Computed values

a-Mg–Ag–Cu (70 at.% Mg, 15 at.% Ag and 15 at.% Cu); r²SCAN (remark: a learned potential made the glass); vibrational entropy at room temperature: 4.10 k_B per atom; zero-point energy: 31.9 meV/atom
melt-quenched amorphous tantalum scandium oxide (Sc/(Ta+Sc) = 0.12); r2SCAN+rVV10 (remark: a learned potential made the glass); vibrational entropy at room temperature: 2.42 k_B per atom; zero-point energy: 71.8 meV/atom